Task: estimate the DFT-r2SCAN result for Ni3Pt2Cu (#12).
Answer: fractional change in magnetic moment per fractional change in volume 0.79

Q: What does DFT-r2SCAN give for LaInS3 (Pnma)?
A: The elastic stiffness C44 is 45.4 GPa, the elastic stiffness C55 is 38.9 GPa and the elastic stiffness C66 is 41.3 GPa.

Q: What does DFT-r2SCAN give for hafnium oxysulfide (#129)?
A: The shear modulus G is 98.3 GPa, the Young's modulus of elasticity is 251 GPa, the Poisson's ratio (μ) is 0.28, the theoretical density is 9.30 g cm⁻³, the K is 187 GPa and the universal anisotropic index is 0.07.

Task: estimate the DFT-r2SCAN result for Rb2KTeH (#123) (uniaxially strained by +3% along [100]).
Answer: c lattice constant 5.418 Å, theoretical density 3.259 g cm⁻³, avg. NN distance rNN 2.989 Å, smallest first-neighbour distance of hydrogen 2.709 Å, longest center-to-vertex distance in the H coordination polyhedron 2.866 Å and average lateral strain -0.363 %

Task: estimate the DFT-r2SCAN result for sodium metathioborate (#167).
Answer: elastic stiffness C11 35.8 GPa, elastic stiffness C12 23.6 GPa, elastic stiffness C13 13.9 GPa, elastic stiffness C33 27.7 GPa, elastic stiffness C44 6.5 GPa and elastic stiffness C14 1.1 GPa

Task: estimate the DFT-r2SCAN result for CaBi2RuO8 (#10).
Answer: elastic stiffness C44 61.9 GPa, elastic stiffness C55 147 GPa, elastic stiffness C66 59.9 GPa, elastic stiffness C15 -2.1 GPa, elastic stiffness C25 -5.6 GPa and elastic stiffness C35 4.3 GPa

Q: What does DFT-r2SCAN give for ZrW2N4 (Pnnm)?
A: The theoretical density is 10.70 g cm⁻³, the signed distance to the hull of all other phases (positive above) is -106 meV atom⁻¹, the E_coh is 6.89 eV per atom and the electronic DOS g(EF) is 0.04 per eV per atom.

Task: estimate the r²SCAN with HSE06 band edges result for the point defect Al_Ge in Be2GeSiAs4 (#82).
Answer: (0/-) charge transition level above the VBM 0.04 eV and (0/-) charge transition level below the CBM 1.21 eV

Q: What does SevenNet-0 (machine-learned potential) give for Co2Ni3Ag (#123) ((001) in-plane biaxial strain of -1.5%)?
A: The lowest zone-center optical phonon frequency (negative if imaginary) is 62.47 1/cm.

Q: What does DFT-PBEsol give for Pb substituting for Ge in Sc3CoIn3Ge2 (P31m) (1 in 6)?
A: The substitutional energy is 1.3 eV.

Task: estimate the DFT-r2SCAN result for BaMg2 (P63/mmc).
Answer: Tc with μ* = 0.10 0.48 K and Tc with μ* = 0.16 0.00 K

Q: What does r²SCAN shifted to the HSE06 gap with spin–orbit coupling give for NaLuTe2 (R-3m)?
A: The n⊥c (λ = 589 nm) is 2.94 and the refractive index along the c axis at 589 nm is 2.65.

Q: What does rev-vdW-DF2 give for Sr2Ru4Ge2AsP (#38) (remark: doubtful)?
A: The density of states N(E) averaged over approximately EF ± 0.2 eV is 0.449 states/eV per atom.

Task: estimate the DFT-r2SCAN result for LiHg2AlPo4 (I-4).
Answer: volume per atom 36 Å³/atom

Q: What does DFT-r2SCAN give for Mg2MnAl3S8 (#166)?
A: The Mn atomic magnetic moment μ(Mn) is 3.82 μ_B.

Task: estimate the r²SCAN+rVV10 result for Ag5TeSe2 (#139).
Answer: Ag 4d contribution to N(EF) in states per eV per Ag atom 0.18, Te 5s contribution to N(EF) in states per eV per Te atom 0.008, Te 5p contribution to N(EF) in states per eV per Te atom 1.27 and Se 4p contribution to N(EF) in states per eV per Se atom 0.83